{"compound": "Mg5RhPd4", "space_group": "P4/mmm", "method": "r²SCAN", "plasma frequency [eV]": 5.34, "rms Fermi velocity [×10⁵ m/s]": 8.04, "resistivity times mean free path [×10⁻¹⁶ Ω m²]": 15.0, "lowest plasma frequency [eV]": 4.94, "highest plasma frequency [eV]": 5.54, "resistivity times mean free path along best axis [×10⁻¹⁶ Ω m²]": 13.2}
{"compound": "CoZnIn", "space_group": "Pmmm", "method": "r²SCAN", "plasma frequency [eV]": 1.93, "rms Fermi velocity [×10⁵ m/s]": 2.95, "resistivity times mean free path [×10⁻¹⁶ Ω m²]": 44.9, "lowest plasma frequency [eV]": 1.68, "highest plasma frequency [eV]": 2.21, "resistivity times mean free path along best axis [×10⁻¹⁶ Ω m²]": 33.0}
{"compound": "La₂Ga₃Al₂", "space_group": "Cmcm", "method": "r²SCAN", "plasma frequency [eV]": 3.03, "rms Fermi velocity [×10⁵ m/s]": 4.56, "resistivity times mean free path [×10⁻¹⁶ Ω m²]": 26.2, "lowest plasma frequency [eV]": 2.72, "highest plasma frequency [eV]": 3.47, "resistivity times mean free path along best axis [×10⁻¹⁶ Ω m²]": 19.5}
{"compound": "Ag₂NiNpO₆", "space_group": "R-3", "method": "r2SCAN+U", "plasma frequency [eV]": 0.88, "rms Fermi velocity [×10⁵ m/s]": 0.93, "resistivity times mean free path [×10⁻¹⁶ Ω m²]": 66.6, "lowest plasma frequency [eV]": 0.70, "highest plasma frequency [eV]": 0.95, "resistivity times mean free path along best axis [×10⁻¹⁶ Ω m²]": 58.0}
{"compound": "HfNbMn₄", "space_group": "P-3m1", "method": "r²SCAN", "plasma frequency [eV]": 1.63, "rms Fermi velocity [×10⁵ m/s]": 1.49, "resistivity times mean free path [×10⁻¹⁶ Ω m²]": 31.3, "lowest plasma frequency [eV]": 1.47, "highest plasma frequency [eV]": 1.92, "resistivity times mean free path along best axis [×10⁻¹⁶ Ω m²]": 23.2}
{"compound": "Dy₅Ga₃", "space_group": "I4/mcm", "method": "r²SCAN", "plasma frequency [eV]": 1.85, "rms Fermi velocity [×10⁵ m/s]": 2.12, "resistivity times mean free path [×10⁻¹⁶ Ω m²]": 33.1, "lowest plasma frequency [eV]": 1.44, "highest plasma frequency [eV]": 2.03, "resistivity times mean free path along best axis [×10⁻¹⁶ Ω m²]": 28.1}
{"compound": "Ba₃Pd₄Au₄", "space_group": "I-43m", "method": "r²SCAN", "plasma frequency [eV]": 1.46, "rms Fermi velocity [×10⁵ m/s]": 3.70, "resistivity times mean free path [×10⁻¹⁶ Ω m²]": 101}
{"compound": "TiPt₉Zn₂", "space_group": "P4/mmm", "method": "r²SCAN", "plasma frequency [eV]": 4.62, "rms Fermi velocity [×10⁵ m/s]": 3.96, "resistivity times mean free path [×10⁻¹⁶ Ω m²]": 9.90, "lowest plasma frequency [eV]": 3.96, "highest plasma frequency [eV]": 4.92, "resistivity times mean free path along best axis [×10⁻¹⁶ Ω m²]": 8.74}